Simulation summary

Experimentally, SiC (cubic, F-43m) has a smallest direct gap of 6.0 eV (300 K). 27R-carborundum was studied in PBEsol, where its theoretical E$_{g}$ (direct) equals 3.084 eV. Ca$_{2}$MnNb$_{2}$O$_{8}$ (C2/c) was studied in r2SCAN+U shifted to the HSE06 gap, where its static index of refraction (electronic only) equals 2.08, its electronic dielectric constant equals 4.33, its refractive index at 589 nm equals 2.14, its zero-frequency electronic birefringence Δn(0) equals 0.063, its birefringence (λ = 589 nm) equals 0.072 and its constringence equals 25.